Calculated properties

fluorite-type AuIn<sub>2</sub> by GGA-PBE => cell volume 296.7 Å³, number of formula units Z 4
WCr2 in I4/mmm by r²SCAN => unit cell volume 80.70 Å³, number of atoms in the cell 6
monoclinic As5 Ga2 In4 N1 in C2, No. 5 by PET-OMat-S (machine-learned potential) => unit-cell volume 597.0 Å³, number of formula units Z 2
monoclinic Au1 Cl2 Cu1 S4 in C2, No. 5 by LDA => volume of the unit cell 335.8 Å³, number of formula units Z 2
triclinic B2 Fe2 O5 in P-1, No. 2 by PBE0 => volume of the conventional unit cell (Z = 2) 182.2 Å³, volume per atom 10.12 Å³
CsErVBr6 in P312 by r2SCAN+U+rVV10 => cell volume 339.2 Å³, number of formula units Z 1
tetragonal lead gallium aluminum sulfide PbGaAlS<sub>4</sub> in P4/nbm, No. 125 by MACE-MPA-0 (machine-learned potential) => conventional cell volume (Z = 2) 336.4 Å³
orthorhombic intermetallic CuAl<sub>7</sub> in Cmmm, No. 65 by GGA-PBEsol => cell volume 247.1 Å³, number of formula units Z 2
tetragonal intermetallic NbRu<sub>3</sub>Al<sub>2</sub> in P4/mmm, No. 123 by r²SCAN => unit cell volume 85.20 Å³, number of formula units Z 1
ideal beta-cristobalite GeO<sub>2</sub> by SevenNet-l3i5 (machine-learned potential) => volume of the conventional unit cell (24 atoms) 511.0 Å³
Ba2YReO6 in Fm-3m by r²SCAN => unit cell volume (Z = 4) 588.8 Å³, volume per atom 14.72 Å³
rhombohedral Cd1 O42 P12 Tl23 in R3, No. 146 by r²SCAN => unit cell volume (hexagonal axes, 468 atoms) 7876 Å³, volume per atom 16.83 Å³
rhombohedral calcium mercury chloride CaHgCl<sub>2</sub> in R-3m, No. 166 by GGA-PBEsol => volume of the unit cell (hexagonal axes, 12 atoms) 384.1 Å³
tetragonal Cu2 Se1 Te1 Tl1 in I4mm, No. 107 by r²SCAN => unit cell volume (10 atoms) 231.4 Å³
monoclinic Br4 Cl1 O3 Y1 in Pc, No. 7 by r2SCAN+rVV10 => cell volume (Z = 2) 410.4 Å³
YAl2N3 in P3m1 by LDA => unit cell volume 74.42 Å³, number of atoms in the cell 6, volume per atom 12.40 Å³
Si3Ge5 in Pmm2 by GFN1-xTB (tight binding) => volume of the unit cell 187.2 Å³, number of formula units Z 1
hexagonal tantalum nitride Ta<sub>3</sub>N in P-6m2, No. 187 by optB88-vdW => volume of the unit cell (4 atoms) 59.56 Å³
HfTa2C3 in P-3m1 by AM05 => cell volume V (6 atoms) 67.65 Å³, volume per atom 11.28 Å³
rhombohedral magnesium hafnium carbide MgHf<sub>2</sub>C in R3m, No. 160 by MACE-MPA-0 (machine-learned potential) => conventional cell volume (hexagonal axes) 214.7 Å³, number of formula units Z 3
tetragonal Cl3 Cs2 I1 Sn1 in I4mm, No. 107 by PET-MAD-S 1.6 (machine-learned potential) => cell volume (14 atoms) 571.8 Å³
cubic manganese scandium selenide MnSc<sub>2</sub>Se<sub>4</sub> in Fd-3m, No. 227 by r²SCAN => volume of the unit cell (56 atoms) 1375 Å³, volume per atom 24.55 Å³
rhombohedral intermetallic Ca<sub>3</sub>Pd<sub>7</sub>Ag<sub>2</sub> in R-3m, No. 166 by r²SCAN => unit cell volume (hexagonal axes, 36 atoms) 677.5 Å³
triclinic Cs1 K1 S1 Sb2 Se3 in P1, No. 1 by GGA-PBEsol => volume of the conventional unit cell (8 atoms) 283.9 Å³
La2Al2I in P63/mmc by PET-OMat-S (machine-learned potential) => unit-cell volume 296.8 Å³, number of formula units Z 2
triclinic Cd3 Hg1 S3 Se1 in P1, No. 1 by GGA-PBEsol => cell volume V 413.0 Å³, number of formula units Z 2
EuMg2Bi2 in P-3m1 by PET-OMat-S (machine-learned potential) => cell volume (5 atoms) 159.3 Å³, volume per atom 31.85 Å³
HfGeSi2O8 in I-4m2 by GGA-PBE => volume of the unit cell 250.6 Å³, number of formula units Z 2
orthorhombic barium yttrium silver selenide BaYAgSe<sub>3</sub> in Cmcm, No. 63 by r²SCAN => unit cell volume (24 atoms) 653.5 Å³
Cu5S3 in C2/m by GGA-PBEsol => conventional cell volume (16 atoms) 246.4 Å³
rhombohedral intermetallic YTaMoW<sub>3</sub> in R3m, No. 160 by GGA-PBE => volume of the conventional unit cell (hexagonal axes, Z = 3) 336.9 Å³, volume per atom 18.71 Å³
Ruddlesden–Popper Na<sub>2</sub>La<sub>2</sub>Ti<sub>3</sub>O<sub>10</sub> by GGA-PBEsol => volume of the unit cell (Z = 2) 417.6 Å³